formula & symmetry & theory & result \\
\hline
monoclinic In3PAsSb & Cm & MACE-MPA-0 (machine-learned potential) & unit cell volume (Z = 2) 364.7 Å³ \\
orthorhombic ScIn2GaN4 & Pmm2 & DFT-LDA & unit cell volume (8 atoms) 89.20 Å³; volume per atom 11.15 Å³ \\